Q: What does an optimally tuned hybrid (PBE-based) give for cubic Au1 In1 Zr1 (F4̄3m, cubic)?
A: The tuned share of exact exchange at short range is 13.8 % and the spread of the Wannier function that it's tuned on is 7.16 Å².

Q: What does an optimally tuned hybrid (PBE-based) give for rhombohedral indium gallium zinc oxide (R3m, rhombohedral)?
A: The tuned share of exact exchange at short range is 25.8 % and the spread of the Wannier function that it's tuned on is 1.00 Å².

Task: estimate the an optimally tuned hybrid (PBE-based) result for smirnite (Bi₂O₂(TeO₃)).
Answer: tuned share of exact exchange at short range 20.3 % and spread of the Wannier function that it's tuned on 1.35 Å²